{"compound": "ZrRuN₂", "space_group": "R3̄m", "method": "BLYP", "conventional cell volume (hexagonal axes) [Å³]": 135.1, "number of atoms in the cell": 12}
{"compound": "Cd₇ZnNHTe₈", "space_group": "P1", "method": "r2SCAN+rVV10", "unit cell volume [Å³]": 551.3, "number of atoms in the cell": 18}
{"compound": "InB₃N₂P₂", "space_group": "Pm", "method": "DFT-PBEsol", "cell volume V [Å³]": 117.5, "number of formula units Z": 1, "volume per atom [Å³]": 14.69}
{"compound": "NiS2O6F2", "space_group": "R-3", "method": "r2SCAN+U+rVV10", "conventional cell volume (hexagonal axes, 33 atoms) [Å³]": 422.1}
{"compound": "CsCuGeTe₃", "space_group": "C222₁", "method": "r2SCAN+rVV10", "volume of the unit cell [Å³]": 821.0, "number of formula units Z": 4}
{"compound": "Dy₂Rh₆B", "space_group": "Fm3̄m", "method": "DFT (r2SCAN)", "unit-cell volume [Å³]": 540.7, "number of atoms in the cell": 36, "volume per atom [Å³]": 15.02}
{"compound": "CsTl2Cu2F7", "space_group": "I4/mmm", "method": "r2SCAN+U", "cell volume V [Å³]": 387.8, "number of atoms in the cell": 24}
{"compound": "V₄AlGeC₂", "space_group": "P6̄m2", "method": "DFT (r2SCAN)", "unit cell volume (Z = 1) [Å³]": 94.24}
{"compound": "NaPbScCl₆", "space_group": "P3̄1c", "method": "r2SCAN+rVV10", "unit-cell volume [Å³]": 480.4, "number of formula units Z": 2}
{"compound": "La2Sc2O5", "space_group": "Imma", "method": "r2SCAN+rVV10", "conventional cell volume (36 atoms) [Å³]": 519.1}
{"compound": "TaNbCo6", "space_group": "P-6m2", "method": "PET-OMat-S (machine-learned potential)", "conventional cell volume [Å³]": 96.30, "number of formula units Z": 1, "volume per atom [Å³]": 12.04}
{"compound": "Pb₂HfTiO₆", "space_group": "P4mm", "method": "DFT-PBE", "unit cell volume [Å³]": 138.9, "number of formula units Z": 1}
{"compound": "ordered Zr₂.₅Ti₀.₅GaC", "space_group": "Amm2", "method": "HISS", "conventional cell volume [Å³]": 340.9, "number of atoms in the cell": 20}
{"compound": "SrPbMnCl₆", "space_group": "P3̄1c", "method": "r2SCAN+U+rVV10", "unit-cell volume (18 atoms) [Å³]": 508.3}
{"compound": "Sn2GeSTe2", "space_group": "P3m1", "method": "PET-MAD-S 1.6 (machine-learned potential)", "cell volume [Å³]": 174.2, "number of formula units Z": 1, "volume per atom [Å³]": 29.03}
{"compound": "LiHfRhSn", "space_group": "F4̄3m", "method": "hybrid DFT (HSE06)", "unit cell volume (16 atoms) [Å³]": 259.5}
{"compound": "ordered In₀.₆₂₅Ga₀.₃₇₅P₀.₅As₀.₅", "space_group": "Cm", "method": "DFT (r2SCAN)", "conventional cell volume (32 atoms) [Å³]": 795.2, "volume per atom [Å³]": 24.85}
{"compound": "KSrRh₄B₄", "space_group": "P4/mmm", "method": "DFT-PBEsol", "cell volume [Å³]": 166.1, "number of formula units Z": 1, "volume per atom [Å³]": 16.61}
{"compound": "Al2Mo3N6", "space_group": "P63/mcm", "method": "r2SCAN+rVV10", "unit cell volume [Å³]": 211.2, "number of atoms in the cell": 22}
{"compound": "Rb₃BO₃", "space_group": "Cmcm", "method": "DFT-PBE", "unit cell volume [Å³]": 626.1, "number of atoms in the cell": 28}
{"compound": "PHF₄", "space_group": "Cmcm", "method": "r2SCAN+rVV10", "volume of the conventional unit cell [Å³]": 285.4, "number of formula units Z": 4, "volume per atom [Å³]": 11.89}
{"compound": "Sc₇HfMo₁₂O₄₈", "space_group": "P1", "method": "DFT (r2SCAN)", "cell volume V [Å³]": 1244, "number of atoms in the cell": 68, "volume per atom [Å³]": 18.29}
{"compound": "In₂BNP₂", "space_group": "Cm", "method": "DFT-PBEsol", "unit cell volume (12 atoms) [Å³]": 201.4, "volume per atom [Å³]": 16.78}
{"compound": "Y2AsS", "space_group": "Pnma", "method": "DFT (r2SCAN)", "unit cell volume (16 atoms) [Å³]": 379.8}
{"compound": "Pt₈Ag₁₄F", "space_group": "P2/m", "method": "DFT (r2SCAN)", "unit cell volume (46 atoms) [Å³]": 744.3}
{"compound": "ZrHfNiSi3", "space_group": "Amm2", "method": "DFT (r2SCAN)", "cell volume (Z = 2) [Å³]": 194.8, "volume per atom [Å³]": 16.23}
{"compound": "CsLiCdSe₂", "space_group": "I4̄m2", "method": "DFT (r2SCAN)", "volume of the conventional unit cell [Å³]": 287.7, "number of formula units Z": 2}
{"compound": "Au4As4Se3S", "space_group": "P1", "method": "rev-vdW-DF2", "volume of the conventional unit cell (12 atoms) [Å³]": 277.9, "volume per atom [Å³]": 23.16}
{"compound": "MgSc₂Ga₂", "space_group": "P4/mbm", "method": "DFT-PBEsol", "unit cell volume (10 atoms) [Å³]": 194.0}
{"compound": "Ta₂NbN₃", "space_group": "P6̄", "method": "DFT-PBEsol", "volume of the conventional unit cell (6 atoms) [Å³]": 67.48, "volume per atom [Å³]": 11.25}
{"compound": "B1 YSe", "method": "rSCAN", "conventional cell volume (Z = 4) [Å³]": 190.3}
{"compound": "AgRuF8", "space_group": "P4/nmm", "method": "DFT-PBE", "conventional cell volume (20 atoms) [Å³]": 431.2}